According to DFT (r2SCAN), Ti5Ta2Nb5 in C2/m has an energy above the ground-state hull of 44 meV atom⁻¹, an E_coh of 5.92 eV atom⁻¹, an electronic density of states at the Fermi level N(EF) of 1.35 per eV per atom, a bare linear specific-heat coefficient γb of 38.3 mJ/(mol K²), a crystal density of 8.34 g/cc and a spin-orbit-corrected formation energy per atom of 0.040 eV atom⁻¹.

According to DFT (r2SCAN), Na4Yb2GeP4 in Cc has an energy above the ground-state hull of 35 meV atom⁻¹, an E_coh of 3.12 eV atom⁻¹, an electronic density of states at the Fermi level N(EF) of 0.40 per eV per atom, a bare linear specific-heat coefficient γb of 10.3 mJ/(mol K²), a crystal density of 4.22 g/cc and a spin-orbit-corrected formation energy per atom of -0.776 eV atom⁻¹.

According to DFT (r2SCAN), Sc5HfPd6 in Immm has an energy above the ground-state hull of 12 meV atom⁻¹, an E_coh of 5.12 eV atom⁻¹, an electronic density of states at the Fermi level N(EF) of 0.68 per eV per atom, a bare linear specific-heat coefficient γb of 19.2 mJ/(mol K²), a crystal density of 8.01 g/cc and a spin-orbit-corrected formation energy per atom of -0.858 eV atom⁻¹.

At the DFT (r2SCAN) level, calcium dioxide (CaO₂) in C2/c, monoclinic shows a lattice vibrational entropy at 50 K of 1.8 J/(mol K), a lattice vibrational entropy at 100 K of 10.8 J/(mol K), a lattice vibrational entropy at 200 K of 36.3 J/(mol K), a lattice vibrational entropy at 298 K of 58.2 J/(mol K), a lattice vibrational entropy at 600 K of 103.8 J/(mol K) and a lattice vibrational entropy at 1000 K of 140.4 J/(mol K).

According to r²SCAN+rVV10, NaSrP in P-62m has a lattice vibrational entropy at 50 K of 9.3 J/(mol K), a lattice vibrational entropy at 100 K of 33.0 J/(mol K), a lattice vibrational entropy at 200 K of 73.5 J/(mol K), a lattice vibrational entropy at 298 K of 101.1 J/(mol K), a lattice vibrational entropy at 600 K of 151.8 J/(mol K) and a lattice vibrational entropy at 1000 K of 189.6 J/(mol K).

According to DFT (r2SCAN), Ir₇Co₃ in C2/m, monoclinic has an energy above the ground-state hull of 41 meV atom⁻¹, an E_coh of 6.36 eV atom⁻¹, an electronic density of states at the Fermi level N(EF) of 1.01 per eV per atom, a bare linear specific-heat coefficient γb of 23.8 mJ/(mol K²), a crystal density of 18.92 g/cc and a spin-orbit-corrected formation energy per atom of 0.031 eV atom⁻¹.

At the DFT (r2SCAN) level, Sc6IrO12 in R-3 shows a lattice vibrational entropy at 50 K of 13 J/(mol K), a lattice vibrational entropy at 100 K of 63 J/(mol K), a lattice vibrational entropy at 200 K of 198 J/(mol K), a lattice vibrational entropy at 298 K of 325 J/(mol K), a lattice vibrational entropy at 600 K of 608 J/(mol K) and a lattice vibrational entropy at 1000 K of 838 J/(mol K).

At the PBEsol+DMFT at 600 K with a fixed double counting level, NiTaTe₅ in Cmcm, orthorhombic shows a DMFT magnetic-ion character of the band-edge states (lesser of the two edge values, 0 if there is no gap or a broad band defines it) of 0.00 % and an electronic heat capacity coefficient by DMFT of 4.34 mJ/(mol K²).

According to DFT (r2SCAN), Co₂TaY₂ in Immm, orthorhombic has an energy above the ground-state hull of 100 meV atom⁻¹, an E_coh of 5.16 eV atom⁻¹, an electronic density of states at the Fermi level N(EF) of 0.77 per eV per atom, a bare linear specific-heat coefficient γb of 9.05 mJ/(mol K²), a crystal density of 8.16 g/cc and a spin-orbit-corrected formation energy per atom of -0.034 eV atom⁻¹.

According to DFT (r2SCAN), Y₃AsS₂ in Immm, orthorhombic has an energy above the ground-state hull of 0.0 meV atom⁻¹, an E_coh of 5.66 eV atom⁻¹, an electronic density of states at the Fermi level N(EF) of 0.38 per eV per atom, a bare linear specific-heat coefficient γb of 5.34 mJ/(mol K²) and a crystal density of 5.03 g/cc.

According to DFT (r2SCAN), Th₂FeAcN₅ in I4/mcm, tetragonal has an energy above the ground-state hull of 35 meV atom⁻¹, an E_coh of 6.23 eV atom⁻¹, an electronic density of states at the Fermi level N(EF) of 0.22 per eV per atom, a bare linear specific-heat coefficient γb of 4.68 mJ/(mol K²), a crystal density of 10.1 g/cc and a spin-orbit-corrected formation energy per atom of -1.335 eV atom⁻¹.

At the DFT (r2SCAN) level, La4Ni3Si in Pmm2 shows an energy above the ground-state hull of 34 meV atom⁻¹, an E_coh of 4.70 eV atom⁻¹, an electronic density of states at the Fermi level N(EF) of 0.82 per eV per atom, a bare linear specific-heat coefficient γb of 15.44 mJ/(mol K²) and a crystal density of 6.77 g/cc.